First-principles data

Formula	Space group	Theory	Remark	Result
VMnZn6	P4/mmm	LDA	-	unit-cell volume (8 atoms) 100.2 Å³
Ge2Si	P3m1	GFN1-xTB (tight binding)	-	conventional cell volume (Z = 2) 141.2 Å³
HgMg6Te7	I-4m2	PBEsol	-	unit cell volume (Z = 2) 939.8 Å³
triclinic Al$_{2}$In$_{2}$N$_{2}$PAs	P1, No. 1	LDA	-	volume of the unit cell (Z = 1) 136.5 Å³; volume per atom 17.06 Å³
trigonal LuF$_{3}$	P-3m1, No. 164	r2SCAN+D4	-	volume of the unit cell (Z = 1) 52.85 Å³; volume per atom 13.21 Å³
Bi4Si3O12	I-43d	revPBE	-	unit cell volume 1186 Å³; number of formula units Z 4; volume per atom 15.61 Å³
anticotunnite Cs$_{2}$S	-	r2SCAN+U+rVV10	-	unit cell volume (Z = 4) 467.8 Å³
hexagonal FeGe	P6/mmm, No. 191	r2SCAN+D4	-	volume of the conventional unit cell (Z = 3) 87.06 Å³
tetragonal IrPd$_{5}$Si$_{3}$	I-4m2, No. 119	HISS	-	unit-cell volume (Z = 2) 268.2 Å³
orthorhombic Ta$_{2}$NbSi$_{6}$	C222, No. 21	PBE	-	unit cell volume (18 atoms) 264.2 Å³
monoclinic Ge$_{5}$Si	P2$_{1}$, No. 4	PET-OMAD-S (machine-learned potential)	-	unit cell volume 236.3 Å³; number of atoms in the cell 12
tetragonal Y$_{2}$Ti$_{2}$O$_{5}$S$_{2}$	I4/mmm, No. 139	r2SCAN	-	cell volume 326.3 Å³; number of atoms in the cell 22
hexagonal Gd$_{2}$Bi	P6$_{3}$/mmc, No. 194	PBE	-	unit-cell volume (Z = 2) 179.6 Å³
trigonal Sn$_{2}$CGe	P3m1, No. 156	LDA	-	cell volume (Z = 1) 85.73 Å³
monoclinic ordered Cs$_{0.5}$K$_{0.5}$AgO$_{2}$	C2, No. 5	r2SCAN	-	unit cell volume (16 atoms) 365.3 Å³
orthorhombic SnGe$_{5}$	Imm2, No. 44	PBEsol	-	conventional cell volume (12 atoms) 296.7 Å³
rhombohedral NaMgBi	R-3m, No. 166	PBEsol	-	volume of the unit cell (hexagonal axes, Z = 6) 536.7 Å³
triclinic Y$_{2}$ZrGeTe$_{6}$	P-1, No. 2	r2SCAN+rVV10	-	unit-cell volume 1320 Å³; number of formula units Z 4
rhombohedral ScTlSe$_{2}$	R-3m, No. 166	PBE	-	unit cell volume (hexagonal axes, Z = 3) 318.9 Å³
rhombohedral KLuTe$_{2}$	R-3m, No. 166	r2SCAN	-	conventional cell volume (hexagonal axes, Z = 3) 413.4 Å³
FeNi3	Fm-3m	PET-OMat-S (machine-learned potential)	-	cell volume 178.0 Å³; number of atoms in the cell 16
Cd2Pb2SeTe3	R3m	PET-OMAD-S (machine-learned potential)	-	unit cell volume (hexagonal axes) 908.4 Å³; number of formula units Z 3
rhombohedral PbMgSSe	R-3m, No. 166	SevenNet-0 (machine-learned potential)	-	unit cell volume (hexagonal axes, 24 atoms) 568.3 Å³
tetragonal Mg$_{2}$Mn$_{2}$N	P4/mmm, No. 123	PBE	not the ground state	volume of the unit cell (5 atoms) 69.09 Å³